Simulation summary

Calculations on LiCa3OsO6 [R-3c] with HSE06+D3 yield a θ_Debye of 519 K.

Calculations on fluorite-type lead difluoride with HSEsol yield a θ_Debye of 235 K. When it is measured, the Debye temperature is 221.2 K (fluorite, single crystal, 300 K, from elastic constants, from Hill average velocities, ultrasonic pulse).

With r2SCAN0, we obtain for hexagonal close-packed rhenium a θ_Debye of 418 K. Measurements on it find a Debye temperature of 430 K (calorimetric, low-temperature limit).

With r2SCAN0, we obtain for hexagonal vanadium disilicide a θ_Debye of 877 K. In the lab, it shows a Debye temperature of 660 K (calorimetric, low-temperature specific heat).